DFT results

## LiMg2TcN4 in Pmn2_1
r2SCAN+SOC results
r2SCAN gap with the coupling: 2.44 eV